- Cu<sub>4</sub>Au<sub>4</sub>Ge in I4/mmm: r²SCAN Cu 3d contribution to N(E<sub>F</sub>) in states per eV per Cu atom 0.10, Au 5d contribution to N(E<sub>F</sub>) in states per eV per Au atom 0.086, Ge 4s contribution to N(E<sub>F</sub>) in states per eV per Ge atom 0.082, Ge 4p contribution to N(E<sub>F</sub>) in states per eV per Ge atom 0.50